* SrGaAlS₄ (space group P4/nbm), at 600 kelvin: r2SCAN cubic forces at classical thermal displacements percent of harmonic 23, four phonon percent of heat carrying phonons scattering 14, tunnelling percent of conductivity 11
* CaGeSeO6 (space group P-31c), at 600 K: r2SCAN cubic forces at classical thermal displacements percent of harmonic 16, four phonon percent of heat carrying phonons scattering 6, tunnelling percent of conductivity 8
* Sb₂AsSe₂ (space group C2/m), at 300 kelvin: r²SCAN+rVV10 cubic forces at classical thermal displacements percent of harmonic 18, four phonon percent of heat carrying phonons scattering 13, tunnelling percent of conductivity 6
* Zn3InAlO6 (space group R3m), at 300 K: r2SCAN cubic forces at classical thermal displacements percent of harmonic 18, four phonon percent of heat carrying phonons scattering 6, tunnelling percent of conductivity 1